First-principles data

GaBP2 (P-4m2) by PBEsol => volume of the unit cell (Z = 1) 61.85 Å³, volume per atom 15.46 Å³
Mg₃S₂Se (I-4m2) by PBE+D4+U => volume of the unit cell (12 atoms) 282.0 Å³
NaRuO₂ (Pnnm) by r²SCAN => volume of the unit cell 79.12 Å³, number of formula units Z 2
BaSrC₄ (P-1) by PET-OMat-S (machine-learned potential) => volume of the unit cell (12 atoms) 259.7 Å³
Y₃Mg₃CuAg₂ (P-62m) by r²SCAN => volume of the unit cell (9 atoms) 205.0 Å³, volume per atom 22.78 Å³
NaGaGe (P6₃/mmc) by r²SCAN => volume of the unit cell 140.5 Å³, number of atoms in the cell 6
DyY (P-6m2) by LDA => volume of the unit cell (Z = 1) 57.65 Å³
Cd3HgMg2O6 (P1) by r²SCAN => volume of the unit cell (12 atoms) 178.7 Å³